First-principles data

crystal & space group & functional & remark & result \\
\hline
Y2IrSi & Amm2 & DFT (r2SCAN) & - & C44 42.1 GPa; C55 37.8 GPa; C66 47.6 GPa \\
La10Se19 & P42/n & r2SCAN+rVV10 & - & C11 128 GPa; C12 38.7 GPa; C13 41.4 GPa; C33 127 GPa; C44 33.7 GPa; C66 40.1 GPa \\
Y2CoZn2 & C2/m & DFT (r2SCAN) & - & C11 96.4 GPa; C12 58.4 GPa; C13 46.9 GPa; C22 88.4 GPa; C23 56.3 GPa; C33 114 GPa \\
La3Ge3Cl2 & C2/m & r2SCAN+rVV10 & - & C46 -3.4 GPa \\
Ni5Ir3 & Cmmm & DFT (r2SCAN) & - & C11 321 GPa; C12 224 GPa; C13 198 GPa; C22 392 GPa; C23 199 GPa; C33 394 GPa \\
CaNi2(PO4)2 & C2/c & r2SCAN+U & - & C46 8.1 GPa \\
La4AsP2Se & P2/m & r2SCAN+rVV10 & - & C11 134 GPa; C12 40.6 GPa; C13 55.3 GPa; C22 135 GPa; C23 55.6 GPa; C33 120 GPa \\
Sc5MgAg6 & Immm & DFT (r2SCAN) & - & C44 47.0 GPa; C55 18.8 GPa; C66 47.7 GPa \\
Y6BiP3Se2 & C2/m & DFT (r2SCAN) & - & C44 79.3 GPa; C55 46.9 GPa; C66 41.8 GPa; C15 18.3 GPa; C25 -9.6 GPa; C35 -6.9 GPa \\
BaGd2NiO5 & Immm & r2SCAN+U & - & C44 54.9 GPa; C55 93.5 GPa; C66 43.2 GPa \\
Ti3Pd4P4 & Pm & DFT (r2SCAN) & - & C44 69.1 GPa; C55 59.9 GPa; C66 88.9 GPa; C15 0.9 GPa; C25 -6.4 GPa; C35 5.6 GPa \\
Dy3GaO6 & Cmc21 & DFT (r2SCAN) & - & C44 62.5 GPa; C55 54.7 GPa; C66 53.4 GPa \\
Ti2Ta4Nb & P-1 & DFT (r2SCAN) & - & C45 3.9 GPa; C46 -2.8 GPa; C56 -2.4 GPa \\
Ba3Ca4Sn4 & Immm & DFT (r2SCAN) & - & C11 64.5 GPa; C12 22.9 GPa; C13 11.8 GPa; C22 44.1 GPa; C23 15.4 GPa; C33 70.5 GPa \\
ZnP2 & Pna21 & DFT (r2SCAN) & - & C11 136 GPa; C12 48.8 GPa; C13 48.8 GPa; C22 129 GPa; C23 55.5 GPa; C33 124 GPa \\
Ca6CuAg5 & Cmmm & DFT (r2SCAN) & - & C44 18.7 GPa; C55 18.3 GPa; C66 13.5 GPa \\
Mo2RhPt6 & C2/m & DFT (r2SCAN) & - & C46 6.4 GPa \\
C3H6Br2Cu2N6 & P21/m & r2SCAN+rVV10 & elastically unstable & C11 28.6 GPa; C12 12.5 GPa; C13 16.5 GPa; C22 70.5 GPa; C23 22.9 GPa; C33 26.8 GPa \\
IrAgIn4 & I4/mcm & DFT (r2SCAN) & - & C11 112 GPa; C12 78.4 GPa; C13 68.4 GPa; C33 132 GPa; C44 18.7 GPa; C66 27.1 GPa \\
Pd2PtAgB & P4/mmm & DFT (r2SCAN) & - & C11 288 GPa; C12 100 GPa; C13 110 GPa; C33 363 GPa; C44 38.2 GPa; C66 28.9 GPa \\
C6H14O6 & P21 & r2SCAN+rVV10 & - & C46 1.8 GPa \\
Y3Cu2 & P4/mbm & DFT (r2SCAN) & - & C11 89.9 GPa; C12 57.7 GPa; C13 43.6 GPa; C33 99.6 GPa; C44 32.9 GPa; C66 23.7 GPa \\
Cu2Ti3O8 & C2/m & DFT (r2SCAN) & - & C46 8.0 GPa \\
Fe5Ni7 & C2/m & DFT (r2SCAN) & - & C44 84.6 GPa; C55 44.1 GPa; C66 91.1 GPa; C15 3.3 GPa; C25 -9.4 GPa; C35 7.0 GPa \\
Pt2MnSi & Cmcm & DFT (r2SCAN) & - & C44 61.2 GPa; C55 82.9 GPa; C66 79.2 GPa \\
La5Ru3Ge2 & I213 & DFT (r2SCAN) & - & C11 122 GPa; C12 57.5 GPa; C44 20.0 GPa \\
Ag2F5 & C2/m & DFT (r2SCAN) & - & C11 97.5 GPa; C12 -3.2 GPa; C13 10.3 GPa; C22 81.3 GPa; C23 37.5 GPa; C33 39.0 GPa \\
NiCu8Zn3 & Pm & DFT (r2SCAN) & - & C46 0.2 GPa \\
Ca2Au4InAl3 & P-4m2 & DFT (r2SCAN) & - & C11 119 GPa; C12 53.3 GPa; C13 75.0 GPa; C33 130 GPa; C44 23.4 GPa; C66 22.5 GPa \\
Ba3Lu4O9 & R3 & DFT (r2SCAN) & - & C15 2.6 GPa \\
Ce2Te4O11Cl2 & P-1 & DFT (r2SCAN) & - & C45 -2.7 GPa; C46 2.3 GPa; C56 2.4 GPa \\
IrZnGa2 & Cmcm & DFT (r2SCAN) & - & C44 30.7 GPa; C55 82.0 GPa; C66 65.4 GPa \\